Computed values

Q: What does r2SCAN+rVV10 give for zinc blende InAs?
A: The net moment is 0.00 μB/formula unit.

Task: estimate the r²SCAN result for BeAlB in F-43m.
Answer: magnetic moment 0.00 μB/formula unit

Task: estimate the r²SCAN result for NaBiTeSe in R3m.
Answer: net moment 0.00 μB per formula unit

Task: estimate the LAK result for RbInCuN$_2$ in P-4m2 (remark: another spin order may be lower).
Answer: net magnetic moment 1.00 μB/formula unit

Task: estimate the r²SCAN result for γ2-Mn$_5$Al$_8$.
Answer: total spin moment 0.00 μB/formula unit

Task: estimate the revTPSS result for TiOCl in Pmmn (remark: it relaxed far from the starting structure).
Answer: total spin moment 0.00 μB/formula unit

Q: What does r²SCAN give for BaRh2B2C in I4/mmm?
A: The total spin moment per formula unit is 0.00 μB.

Q: What does PBEsol give for VNi$_3$P$_3$ in Pbam?
A: The net magnetic moment per formula unit is 0.00 μB.

Task: estimate the r²SCAN result for CoP in P2$_1$/c (remark: the magnetic order is undecided).
Answer: magnetic moment per formula unit 0.03 μB

Q: What does AM05 give for Ni$_8$Sn in I4/mmm?
A: The magnetic moment is 2.42 μB per formula unit.

Q: What does WC give for NiZrO$_3$ in R-3 (remark: other calculations of this phase find no net moment)?
A: The net moment is 2.0 μB/formula unit.

Task: estimate the r²SCAN result for Ti3Mn2Fe in P4/mmm (remark: doubtful).
Answer: magnetic moment per formula unit 2.01 μB

Task: estimate the PBEsol result for LaTaO4 in Cmc21.
Answer: net magnetic moment 0.00 μB/formula unit

Q: What does r²SCAN give for CaMgS2 in R-3m?
A: The total spin moment per formula unit is 0.00 μB.

Q: What does r²SCAN give for WTaFe$_2$ in Fm-3m (remark: another spin order may be lower)?
A: The magnetic moment per formula unit is 3.0 μB.

Q: What does r²SCAN give for Sc$_{10}$Nb$_6$C$_{15}$ in Im-3m?
A: The total magnetic moment is 0.67 μB per formula unit.

Task: estimate the r2SCAN+rVV10 result for Cd$_2$InBi$_5$ in C2/m.
Answer: total spin moment 0.00 μB/formula unit

Q: What does r2SCAN+U give for Pb2NiWO6 in Fm-3m?
A: The net moment is 0.00 μB per formula unit.

Task: estimate the r²SCAN result for RaCuSi$_2$O$_6$ in P4/mmm.
Answer: net magnetic moment 0.00 μB/formula unit

Task: estimate the r2SCAN+rVV10 result for TlTaS$_2$ in P6$_3$/mmc.
Answer: total magnetic moment per formula unit 0.00 μB

Task: estimate the N12 result for CsVSSe$_2$ in P-1.
Answer: net magnetic moment 0.38 μB/formula unit

Q: What does r²SCAN give for Al$_8$VMo$_3$N$_{16}$H$_8$ in P6$_3$/mmc?
A: The magnetic moment per formula unit is 0.00 μB.

Task: estimate the r2SCAN+rVV10 result for Mo2CF2 in R-3m.
Answer: magnetic moment 0.00 μB/formula unit

Task: estimate the r²SCAN result for SrY$_2$IrO$_6$ in P2$_1$/c.
Answer: net magnetic moment 0.00 μB/formula unit